* Ca7InN4 (space group Pbam): r2SCAN energy above the ground-state hull 9 meV per atom, cohesive energy of the solid 3.92 eV per atom, Fermi-level density of states 0.11 per eV per atom, band-structure Sommerfeld coefficient γ_band 3.1 mJ/(mol K²), mass density 2.99 g/cm3
* NiPdGa (space group Pnma): r2SCAN energy above the ground-state hull 43 meV per atom, cohesive energy of the solid 4.31 eV per atom, Fermi-level density of states 0.51 per eV per atom, band-structure Sommerfeld coefficient γ_band 3.57 mJ/(mol K²), mass density 9.91 g/cm3
* Sr₄AgIn₃ (space group P4/mmm): r2SCAN energy above the ground-state hull 39 meV per atom, cohesive energy of the solid 2.61 eV per atom, Fermi-level density of states 0.55 per eV per atom, band-structure Sommerfeld coefficient γ_band 10.32 mJ/(mol K²), mass density 5.12 g/cm3
* Y₂PtGa₃ (space group Cm): r2SCAN energy above the ground-state hull 26 meV per atom, cohesive energy of the solid 4.70 eV per atom, Fermi-level density of states 0.39 per eV per atom, band-structure Sommerfeld coefficient γ_band 5.46 mJ/(mol K²), mass density 8.12 g/cm3, SOC-corrected formation energy -0.958 eV per atom
* LaRhTe (space group P3m1): r2SCAN energy above the ground-state hull 18 meV per atom, cohesive energy of the solid 5.16 eV per atom, Fermi-level density of states 0.26 per eV per atom, band-structure Sommerfeld coefficient γ_band 1.83 mJ/(mol K²), mass density 8.31 g/cm3, SOC-corrected formation energy -1.270 eV per atom
* Ca₃Rh₄Sn₄ (space group I4̄3m): r2SCAN energy above the ground-state hull 19 meV per atom, cohesive energy of the solid 4.42 eV per atom, Fermi-level density of states 0.41 per eV per atom, band-structure Sommerfeld coefficient γ_band 10.6 mJ/(mol K²), mass density 6.57 g/cm3, SOC-corrected formation energy -0.687 eV per atom
* MgZr₂Rh (space group P4mm): r2SCAN energy above the ground-state hull 26 meV per atom, cohesive energy of the solid 5.05 eV per atom, Fermi-level density of states 0.40 per eV per atom, band-structure Sommerfeld coefficient γ_band 3.76 mJ/(mol K²), mass density 6.54 g/cm3
* Sn₄Te₃Se (space group P2/c): r2SCAN+rVV10 energy above the ground-state hull 22 meV per atom, cohesive energy of the solid 3.32 eV per atom, Fermi-level density of states 0.004 per eV per atom, band-structure Sommerfeld coefficient γ_band 0.064 mJ/(mol K²), mass density 6.39 g/cm3, SOC-corrected formation energy -0.299 eV per atom
* TaNbCo₂ (space group P2₁/m): r2SCAN energy above the ground-state hull 67 meV per atom, cohesive energy of the solid 6.06 eV per atom, Fermi-level density of states 0.41 per eV per atom, band-structure Sommerfeld coefficient γ_band 3.84 mJ/(mol K²), mass density 11.39 g/cm3, SOC-corrected formation energy -0.106 eV per atom
* Ti4Mn3Fe (space group P4/mmm): r2SCAN energy above the ground-state hull 5 meV per atom, cohesive energy of the solid 4.28 eV per atom, Fermi-level density of states 0.74 per eV per atom, band-structure Sommerfeld coefficient γ_band 14.08 mJ/(mol K²), mass density 6.32 g/cm3
* LaCu₃Al₅ (space group Cmcm): r2SCAN energy above the ground-state hull 51 meV per atom, cohesive energy of the solid 4.09 eV per atom, Fermi-level density of states 0.21 per eV per atom, band-structure Sommerfeld coefficient γ_band 4.41 mJ/(mol K²), mass density 4.97 g/cm3
* InZr₂S₄ (space group P2/m): r2SCAN+rVV10 energy above the ground-state hull 43 meV per atom, cohesive energy of the solid 5.35 eV per atom, Fermi-level density of states 0.35 per eV per atom, band-structure Sommerfeld coefficient γ_band 5.74 mJ/(mol K²), mass density 4.01 g/cm3